First-principles data

When Nb2Sn3S2Se8 in P3m1 is calculated with r2SCAN+rVV10, the cell volume V (15 atoms) is 361.6 Å³ and the volume per atom is 24.11 Å³.

We ran DFT-PBEsol on Ru6Co6CuNi3 in Fmm2 and found that its cell volume V (64 atoms) is 745.5 Å³.

We ran r2SCAN+rVV10 on the thallium indium gallium selenide TlIn2GaSe4 in No. 23 and found that its cell volume V (16 atoms) is 426.1 Å³.

We ran r2SCAN+rVV10 on ScTe2 in P-3m1 and found that its cell volume V (3 atoms) is 90.66 Å³ and its volume per atom is 30.22 Å³.

When intermetallic RhIrAl in No. 69 is calculated with SevenNet-0 (machine-learned potential), the cell volume V (Z = 8) is 365.4 Å³.

We ran DFT-PBE on LiRh3 in Imm2 and found that its cell volume V is 108.4 Å³ and its number of formula units Z is 2.

When the tin nitride SnN in No. 189 is calculated with optB88-vdW, the cell volume V is 89.11 Å³ and the number of formula units Z is 3.

We ran DFT-PBEsol on MgZnHg4S5Se in No. 8 and found that its cell volume V (Z = 2) is 582.0 Å³.

We ran PET-MAD-S 1.6 (machine-learned potential) on NbTaW2Mo4 in P4/mmm and found that its cell volume V is 130.3 Å³ and its number of atoms in the cell is 8.

When TiFe6Si6 in Cmmm is calculated with DFT-PBE (remark: doubtful), the cell volume V is 316.3 Å³ and the number of formula units Z is 2.

When intermetallic Ta2CrFe in No. 123 is calculated with DFT (r2SCAN), the cell volume V (Z = 1) is 57.36 Å³.

We ran r2SCAN+rVV10 on HgBS in R-3m and found that its cell volume V (hexagonal axes) is 314.8 Å³, its number of atoms in the cell is 18 and its volume per atom is 17.49 Å³.

When intermetallic Ti4Fe3Co in No. 229 is calculated with EAM (force field), the cell volume V is 225.3 Å³ and the number of atoms in the cell is 16.

When Na2La2Cu(BO3)3 in No. 46 is calculated with DFT (r2SCAN), the cell volume V (68 atoms) is 852.0 Å³.

When Sm3RuO7 in Amm2 is calculated with DFT (r2SCAN), the cell volume V (44 atoms) is 593.6 Å³.

We ran DFT (r2SCAN) on Li5SbO5 in C2/m and found that its cell volume V (Z = 2) is 212.5 Å³ and its volume per atom is 9.660 Å³.

When Ca4CoCuAg2N2 in I4/mmm is calculated with SevenNet-l3i5 (machine-learned potential), the cell volume V is 383.2 Å³ and the number of formula units Z is 2.

We ran PET-OMAD-S (machine-learned potential) on AlZn in Cm and found that its cell volume V is 183.5 Å³, its number of atoms in the cell is 12 and its volume per atom is 15.29 Å³.

We ran DFT (r2SCAN) on the magnesium hafnium oxide Mg3HfO5 in No. 7 and found that its cell volume V (72 atoms) is 750.2 Å³.

When intermetallic Co2Ni in No. 62 is calculated with DFT (r2SCAN), the cell volume V (12 atoms) is 127.2 Å³ and the volume per atom is 10.60 Å³.

When HfNbSi2 in Pmma is calculated with DFT (r2SCAN), the cell volume V is 128.7 Å³ and the number of atoms in the cell is 8.

We ran DFT (r2SCAN) on Al2Cu in P-3m1 and found that its cell volume V is 85.83 Å³ and its number of formula units Z is 2.

We ran r2SCAN+U on KCrV3O5 in Pm and found that its cell volume V (Z = 2) is 219.8 Å³.

When the rubidium copper fluoride Rb2CuF5 in No. 123 is calculated with DFT (r2SCAN), the cell volume V (Z = 1) is 146.2 Å³.

When PtSi2O6 in No. 2 is calculated with r2SCAN+rVV10, the cell volume V (18 atoms) is 221.9 Å³ and the volume per atom is 12.33 Å³.

When intermetallic CaMg6La in No. 187 is calculated with DFT-PBEsol, the cell volume V is 212.3 Å³ and the number of atoms in the cell is 8.

When the rubidium lanthanum neptunium telluride Rb3LaNp2Te6 in No. 12 is calculated with r2SCAN+rVV10, the cell volume V (24 atoms) is 944.6 Å³.

When intermetallic Ni3Pt in No. 194 is calculated with DFT (r2SCAN), the cell volume V (8 atoms) is 95.52 Å³ and the volume per atom is 11.94 Å³.

When intermetallic Ba3CaMg in No. 63 is calculated with DFT-PBEsol, the cell volume V is 942.5 Å³ and the number of formula units Z is 4.

We ran DFT (r2SCAN) on the scandium manganese gallium germanide Sc2Mn12GaGe11 in No. 187 and found that its cell volume V is 370.0 Å³, its number of atoms in the cell is 26 and its volume per atom is 14.23 Å³.

When ScHfAsS2 in Fddd is calculated with hybrid DFT (HSE06), the cell volume V is 1750 Å³ and the number of atoms in the cell is 80.

When Ti5Mo4Cu in P4/mmm is calculated with DFT-PBEsol, the cell volume V is 150.7 Å³, the number of formula units Z is 1 and the volume per atom is 15.07 Å³.